DFT results

Crystal & Space group & Functional & Result \\
\hline
rhombohedral CsF6P & R-3 & r2SCAN+rVV10 & volume of the conventional unit cell (hexagonal axes) 365.8 Å³; number of formula units Z 3; volume per atom 15.24 Å³ \\
tetragonal BeTe4Zn3 & P-4m2 & r2SCAN & unit cell volume (8 atoms) 216.3 Å³ \\